Simulation summary

## Ge3Si in Pmc2_1, orthorhombic, (010) face, 13.7-Å-thick slab passivated with hydrogen
HSE06 hybrid DFT results
centre-to-centre vertical distance between the film's highest and lowest atoms other than hydrogen: 11.32 Å
minimum interatomic distance excluding H atoms: 2.394 Å